DFT results

* Ti4Al2Sn5Ge (Cm, #8): r²SCAN cell volume 458.4 Å³, number of formula units Z 2, volume per atom 19.10 Å³
* HfRuIrIn (F-43m): r²SCAN cell volume (Z = 4) 266.2 Å³
* Gd2Rh6BC (Fm-3m, #225): MACE-MPA-0 (machine-learned potential) cell volume (40 atoms) 594.3 Å³, volume per atom 14.86 Å³
* PbZr2O2 (I4/mmm, #139): r2SCAN+rVV10 cell volume 161.4 Å³, number of atoms in the cell 10, volume per atom 16.14 Å³